{"compound": "Ag3Mg2SnS6", "space_group": "C2/m, No. 12", "method": "DFT (r2SCAN)", "volume-normalised absorption cross-section of a small spherical particle in water over 400–700 nm [μm²/μm³]": 6.8, "volume-normalised absorption cross-section of a small spherical particle in water over 700–1350 nm [μm²/μm³]": 8.5}